Simulation summary

With HSE06, we obtain for K$_{2}$MgP$_{2}$S$_{6}$ (No. 14) a calculated energy band gap of 4.2 eV. Calculations on Au7In3 (P-3c1) with r2SCAN yield a density of states at the Fermi level of 0.24 per eV per atom. Calculations on Ni$_{2}$PdSi$_{2}$ (No. 12) with r2SCAN yield a cell volume per atom of 12 Å^3/atom. With DD-RSH-CAM, we obtain for S on Cd's site in Cd4Te3S (Pmm2) (site 1a at 0 0 0) a trap level E$_{t}$ − E$_{v}$ (2+/1+) of 0.07 eV, a trap depth E$_{c}$ − E$_{t}$ (2+/1+) of 1.63 eV, a trap level E$_{t}$ − E$_{v}$ (1+/0) of 0.40 eV, a trap depth E$_{c}$ − E$_{t}$ (1+/0) of 1.30 eV, a trap level E$_{t}$ − E$_{v}$ (0/2−) of 1.36 eV and a trap depth E$_{c}$ − E$_{t}$ (0/2−) of 0.34 eV. Calculations on Zr$_{3}$P (No. 82) with r2SCAN yield a cell volume per atom of 20 Å^3/atom. Calculations on CaGeN$_{2}$ (No. 122) with r2SCAN yield a m* of holes parallel to the (001) plane of 2.0 mₑ and an effective mass of holes in the c direction of 0.49 mₑ. Calculations on InTaSe$_{2}$ (No. 187) with r2SCAN yield an average partial charge on indium by Bader partitioning of 0.30 e, an average partial charge on tantalum by Bader partitioning of 1.53 e and an average partial charge on selenium by Bader partitioning of -0.92 e. With r2SCAN, we obtain for a (1 0 -1)-oriented YSbSi$_{2}$As$_{8}$Te$_{6}$ surface (No. 2) (remark: may be polar) a surface energy σ of 0.4 J/m^2. With HSE06+SOC, we obtain for In0.5Ga0.5P/In0.125Al0.0625Ga0.8125As0.375P0.625 on GaAs(001) a CBM of In$_{0.125}$Al$_{0.0625}$Ga$_{0.8125}$As$_{0.375}$P$_{0.625}$ relative to In$_{0.5}$Ga$_{0.5}$P of 0.0906 eV, a VBM of In$_{0.5}$Ga$_{0.5}$P relative to In$_{0.125}$Al$_{0.0625}$Ga$_{0.8125}$As$_{0.375}$P$_{0.625}$ of -0.224 eV, a calculated energy gap of In$_{0.5}$Ga$_{0.5}$P of 1.94 eV and a calculated energy gap of In$_{0.125}$Al$_{0.0625}$Ga$_{0.8125}$As$_{0.375}$P$_{0.625}$ of 1.81 eV. Calculations on LaIr2SiAs (I4mm) with BLYP yield a DOS near E$_{F}$ (about ±0.2 eV) of 0.537 states/eV per atom. Calculations on Ti4CuAl3 (P4/mmm) with PBEsol yield a lowest Γ-point phonon frequency excluding acoustic modes (imaginary reported as negative) of 100.3 cm⁻¹, a phonon-limited basal-plane resistivity at room temperature of 18.91 micro-ohm cm, a c-axis resistivity due to electron-phonon scattering at room temperature of 48.38 micro-ohm cm, an electron-phonon coupling parameter of 0.282 and an electronic mean free path at room temperature of 6.045 nm. With r2SCAN, we obtain for Cu$_{2}$V$_{2}$O$_{7}$ (No. 2) (calculated at 600 K) an upper cut-off frequency enclosing 50% of the integrated spectral thermal conductivity κ(ω) of 50 cm⁻¹ and an upper cut-off frequency enclosing 90% of the integrated spectral thermal conductivity κ(ω) of 303 cm⁻¹. Calculations on Ag$_{3}$SiS$_{4}$ (No. 31) with r2SCAN yield a plasma energy of 1.69 eV, an rms band velocity at the Fermi level of 1.82 ×10⁵ m/s, a λ × ρ$_{0}$ of 33.4 ×10⁻¹⁶ Ω m², a minimum unscreened plasma frequency of 1.12 eV, a maximum plasma frequency of 2.41 eV and a resistivity × MFP along the best axis of 17.1 ×10⁻¹⁶ Ω m². Calculations on Ag$_{2}$MgF$_{8}$ (No. 14) with HSE06 yield a calculated min. direct gap of 3.21 eV and a calculated E$_{gap}$ with SO coupling of 3.17 eV. With r2SCAN, we obtain for ZrTiN$_{2}$ (No. 123) (calculated at 600 K) (remark: metallic, and in good metals electrons carry most of the heat; by r2SCAN, their part is 29 W/(m K) at 300 K; the lattice part leaves out scattering by electrons, so may be too high) an a-axis phonon thermal conductivity κ$_{ph}$ of 10 W/mK, a lattice thermal conductivity along [010] of 10 W/mK and a κ$_{L}$,c of 9.6 W/mK. With HSE06+SOC, we obtain for conduction electrons in Ba$_{2}$PCl (No. 166) a Seebeck coefficient at room temperature and a carrier concentration of 1e+18 cm⁻³ of -508 uV/K, a Seebeck coefficient at room temperature and a carrier concentration of 1e+19 cm⁻³ of -312 uV/K, a Seebeck coefficient at room temperature and a carrier concentration of 1e+20 cm⁻³ of -134 uV/K and a Seebeck coefficient at room temperature and a carrier concentration of 1e+21 cm⁻³ of -34 uV/K. With r2SCAN+rVV10, we obtain for C$_{10}$H$_{6}$OS$_{2}$ (No. 19) a zz component of the O electric-field-gradient tensor in its principal axis system of 14.6 ×10²¹ V/m², an oxygen electric field gradient (EFG) asymmetry parameter of 0.41, a size of the O NMR quadrupolar coupling C$_{Q}$ of 9.02 MHz and a frequency of the uppermost O NQR line of 2.62 MHz. With r2SCAN, we obtain for Co2In3 (C2/m) a shortest Co–Co distance of 2.52 Å and a closest Co–In contact distance of 2.60 Å. Calculations on RbPb$_{2}$IO$_{6}$ (No. 14) with r2SCAN yield an energy above the hull (EAH) of 10 meV atom⁻¹, an atomization energy per atom of 3.51 eV per atom, a crystallographic density D$_{x}$ of 7.15 g/cm³ and a formation energy with SOC of -0.975 eV per atom. With PET-OMat-S (machine-learned potential), we obtain for Sc$_{2}$Ga$_{3}$N$_{5}$ (No. 44) a lowest Γ-point phonon frequency excluding acoustic modes (imaginary reported as negative) of 113.4 cm⁻¹, an average lattice thermal conductivity at room temperature of 46.64 W/mK and a κ$_{l}$,avg (300 K, no isotope scattering) of 48.53 W/mK. Calculations on AgHgAsO4 (I-4) with MACE-MPA-0 (machine-learned potential) yield a lowest Γ-point phonon frequency excluding acoustic modes (imaginary reported as negative) of 22.30 cm⁻¹. Calculations on conduction electrons in CdAl$_{4}$O$_{7}$ (No. 15) with r2SCAN+SOC yield a Seebeck coefficient at 600 K and a carrier concentration of 1e+18 cm⁻³ of -473 uV/K, a Seebeck coefficient at 600 K and a carrier concentration of 1e+19 cm⁻³ of -278 uV/K and a Seebeck coefficient at 600 K and a carrier concentration of 1e+20 cm⁻³ of -110 uV/K. Calculations on PdCu$_{5}$AlAs$_{2}$ (No. 160) with r2SCAN yield a formation energy of -0.1 eV per atom. Calculations on MgCdSSe (No. 6) with r2SCAN (remark: doubtful) yield a hole conductivity effective mass (directional harmonic mean) of 0.725 mₑ.